According to MACE-MPA-0 (machine-learned potential), orthorhombic FeCoPtNi (Pmmm, orthorhombic) has a unit-cell volume (4 atoms) of 50.41 Å³.
According to rev-vdW-DF2, orthorhombic Ba2YInTe5 (Cmc21, orthorhombic) has a unit cell volume (Z = 4) of 1295 Å³ and a volume per atom of 35.96 Å³.
At the rVV10 level, orthorhombic Si2C3 (Imma, orthorhombic) shows a volume of the conventional unit cell (Z = 4) of 229.8 Å³ and a volume per atom of 11.49 Å³.
According to r²SCAN, orthorhombic LaZnSi (Cmcm, orthorhombic) has a conventional cell volume (Z = 4) of 270.3 Å³.
According to LDA, HfZr (Pm-3m) has a unit cell volume (2 atoms) of 41.51 Å³.
According to r²SCAN, tetragonal LaAgGa3 (I4mm, tetragonal) has a unit cell volume (Z = 2) of 206.8 Å³.
At the GGA-PBEsol level, tetragonal ScNaZr2O6 (I-42m, tetragonal) shows a cell volume V of 249.2 Å³, a number of formula units Z of 2 and a volume per atom of 12.46 Å³.
At the PET-OMAD-S (machine-learned potential) level, hexagonal TiRhSi (P63/mmc, hexagonal) shows a conventional cell volume (6 atoms) of 82.31 Å³.
According to PET-OMAD-S (machine-learned potential), Zr2GeC MAX phase has a volume of the conventional unit cell (Z = 2) of 129.2 Å³.
According to r²SCAN, Pm2Ni (C2/m) has a unit-cell volume of 311.9 Å³ and a number of formula units Z of 4.
According to r²SCAN, tetragonal PaIrAl5 (P4/mmm, tetragonal) has a unit-cell volume of 127.9 Å³, a number of atoms in the cell of 7 and a volume per atom of 18.27 Å³.
According to MACE-MPA-0 (machine-learned potential), hexagonal HfPdGa (P-62m, hexagonal) (remark: doubtful: it relaxed to a cell whose proportions differ from the given one's by over 8%) has a unit cell volume (Z = 3) of 154.8 Å³.
At the HSE level, cubic Cs2RbBiF6 (Fm-3m, cubic) shows a cell volume V (Z = 4) of 969.3 Å³.
At the HSE level, TaMoInC (P-6m2) shows a cell volume V of 120.2 Å³, a number of formula units Z of 2 and a volume per atom of 15.03 Å³.
At the PBE+D3(BJ) level, tetragonal cuprous chloride (P42/ncm, tetragonal) shows a unit-cell volume (Z = 4) of 168.7 Å³ and a volume per atom of 21.08 Å³.
At the r2SCAN+rVV10 level, hexagonal potassium vanadium antimonide (P6/mmm, hexagonal) shows a unit cell volume (9 atoms) of 232.0 Å³ and a volume per atom of 25.78 Å³.
According to GGA-PBEsol, Hf2CSi (Pmc21) has a unit cell volume of 111.1 Å³ and a number of formula units Z of 2.
At the r2SCAN+rVV10 level, monoclinic Y4PdTeSe2 (P2/m, monoclinic) shows a cell volume V of 201.9 Å³, a number of formula units Z of 1 and a volume per atom of 25.24 Å³.
According to r2SCAN+rVV10, tetragonal Cs2CdGeTe4 (I-42m, tetragonal) has a unit-cell volume (16 atoms) of 604.6 Å³ and a volume per atom of 37.79 Å³.
According to r2SCAN+rVV10, monoclinic Bi2InS4Cl (C2/m, monoclinic) has a unit cell volume (16 atoms) of 371.4 Å³ and a volume per atom of 23.21 Å³.
At the SCAN level, tetragonal In2GaAlSb4 (P-4m2, tetragonal) shows a cell volume V of 254.4 Å³ and a number of atoms in the cell of 8.
At the AM05 level, orthorhombic TaRuCoNi (Pmmm, orthorhombic) shows a cell volume of 50.34 Å³ and a number of formula units Z of 1.
At the r2SCAN+U level, triclinic Cs2UCl4F2 (P-1, triclinic) shows a cell volume V (Z = 1) of 274.0 Å³ and a volume per atom of 30.44 Å³.
According to r²SCAN, LiScSi (F-43m) has a unit cell volume (12 atoms) of 246.6 Å³ and a volume per atom of 20.55 Å³.